DFT results

r2SCAN+SOC predicts that n-type conduction in orthorhombic BeBr2 (Ibam) has a thermopower at 900 K for a doping level of 1e+18 cm⁻³ of -622 uV/K, a thermopower at 900 K for a doping level of 1e+19 cm⁻³ of -426 uV/K, a thermopower at 900 K for a doping level of 1e+20 cm⁻³ of -247 uV/K and a thermopower at 900 K for a doping level of 1e+21 cm⁻³ of -118 uV/K. HSE06+SOC gives n-type conduction in tetragonal MgHgS2 (P-4m2) a thermopower at 900 K for a doping level of 1e+18 cm⁻³ of -432 uV/K, a thermopower at 900 K for a doping level of 1e+19 cm⁻³ of -240 uV/K and a thermopower at 900 K for a doping level of 1e+20 cm⁻³ of -89 uV/K. HSE06+SOC gives n-type conduction in trigonal YHfSbO6 (P-31c) a thermopower at 900 K for a doping level of 1e+18 cm⁻³ of -641 uV/K, a thermopower at 900 K for a doping level of 1e+19 cm⁻³ of -445 uV/K, a thermopower at 900 K for a doping level of 1e+20 cm⁻³ of -265 uV/K and a thermopower at 900 K for a doping level of 1e+21 cm⁻³ of -145 uV/K. HSE06+SOC predicts that n-type conduction in tetragonal BaAgSeF (P4/nmm) has a thermopower at 900 K for a doping level of 1e+18 cm⁻³ of -497 uV/K, a thermopower at 900 K for a doping level of 1e+19 cm⁻³ of -302 uV/K and a thermopower at 900 K for a doping level of 1e+20 cm⁻³ of -129 uV/K.